Computed values

MoVSeTe3 in P3m1, trigonal was studied in PBEsol+DMFT, where its γel equals 25.248 mJ/(mol K²).

Mg2Ag3Ga2 in Immm was studied in r²SCAN, where its convex hull distance ΔE_hull equals 54 meV per atom, its cohesive energy of the solid equals 2.62 eV atom⁻¹, its electronic density of states at the Fermi level N(EF) equals 0.29 per eV per atom, its γ_bare equals 4.76 mJ/(mol K²) and its mass density equals 6.75 g cm⁻³.

In8SnBi6 intermetallic in R-3, rhombohedral was studied in r²SCAN+rVV10, where its convex hull distance ΔE_hull equals 78 meV per atom, its cohesive energy of the solid equals 2.62 eV atom⁻¹, its electronic density of states at the Fermi level N(EF) equals 0.43 per eV per atom, its γ_bare equals 15.3 mJ/(mol K²), its mass density equals 8.11 g cm⁻³ and its ΔHf (incl. SOC) equals 0.060 eV atom⁻¹.

TaMn2 in P63/mmc was studied in r²SCAN, where its constant-volume heat capacity at 50 K equals 15.6 J/(mol K), its constant-volume heat capacity at 100 K equals 42.6 J/(mol K), its constant-volume heat capacity at 200 K equals 63.3 J/(mol K), its constant-volume heat capacity at 298 K equals 69.3 J/(mol K), its constant-volume heat capacity at 600 K equals 73.5 J/(mol K) and its constant-volume heat capacity at 1000 K equals 74.4 J/(mol K).

CaZn2Sn2 intermetallic in P21/m, monoclinic was studied in r²SCAN, where its convex hull distance ΔE_hull equals 54 meV per atom, its cohesive energy of the solid equals 2.63 eV atom⁻¹, its electronic density of states at the Fermi level N(EF) equals 0.15 per eV per atom, its γ_bare equals 1.75 mJ/(mol K²), its mass density equals 5.84 g cm⁻³ and its ΔHf (incl. SOC) equals -0.315 eV atom⁻¹.

Within PBEsol+DMFT, iron silicide (FeSi2) in P4/mmm, tetragonal ((001)-plane biaxial strain: -2.4%) is found to have a γel of 2.841 mJ/(mol K²).

Within r²SCAN, ordered Zr0.5Hf0.5O2 in I41/a, tetragonal is found to have an orientation-averaged linear thermal expansion coefficient αL(300 K) of 11.16 10⁻⁶/K, an in-plane (⊥ c) coefficient of linear thermal expansion at 300 K of 9.073 10⁻⁶/K, a linear expansion coefficient α∥c at 300 K of 15.33 10⁻⁶/K, a mode-averaged Grüneisen parameter at T = 300 K of 2.261, an isobaric heat capacity Cp at T = 300 K of 57.78 J/(mol K) and an entropy S at T = 298.15 K of 57.84 J/(mol K).

CoMnS4 in P21/c was studied in r²SCAN, where its convex hull distance ΔE_hull equals 112 meV per atom, its cohesive energy of the solid equals 3.80 eV atom⁻¹, its electronic density of states at the Fermi level N(EF) equals 0.19 per eV per atom, its γ_bare equals 2.64 mJ/(mol K²) and its mass density equals 4.69 g cm⁻³.

double perovskite Ba2CaOsO6 was studied in r²SCAN, where its convex hull distance ΔE_hull equals 0.0 meV per atom, its cohesive energy of the solid equals 5.67 eV atom⁻¹, its electronic density of states at the Fermi level N(EF) equals 0.52 per eV per atom, its γ_bare equals 12.2 mJ/(mol K²), its mass density equals 6.82 g cm⁻³ and its ΔHf (incl. SOC) equals -2.537 eV atom⁻¹.

Within r²SCAN, Ca2Ir2Si2B in C2/m, monoclinic is found to have a convex hull distance ΔE_hull of 0.0 meV per atom, a cohesive energy of the solid of 5.71 eV atom⁻¹, an electronic density of states at the Fermi level N(EF) of 0.21 per eV per atom, a γ_bare of 3.57 mJ/(mol K²), a mass density of 7.12 g cm⁻³ and a ΔHf (incl. SOC) of -0.857 eV atom⁻¹.

Within r²SCAN, BaAg2Zn4 intermetallic in I4/mmm, tetragonal is found to have a convex hull distance ΔE_hull of 108 meV per atom, a cohesive energy of the solid of 2.07 eV atom⁻¹, an electronic density of states at the Fermi level N(EF) of 0.28 per eV per atom, a γ_bare of 4.69 mJ/(mol K²) and a mass density of 7.54 g cm⁻³.

palladium gold selenide (Pd5AuSe8) in F-43m, cubic was studied in r²SCAN, where its convex hull distance ΔE_hull equals 44 meV per atom, its cohesive energy of the solid equals 3.43 eV atom⁻¹, its electronic density of states at the Fermi level N(EF) equals 0.50 per eV per atom, its γ_bare equals 16.4 mJ/(mol K²), its mass density equals 7.53 g cm⁻³ and its ΔHf (incl. SOC) equals -0.279 eV atom⁻¹.